Simulation summary

CaWON2 (No. 1) by DFT-r2SCAN → bulk modulus 154 GPa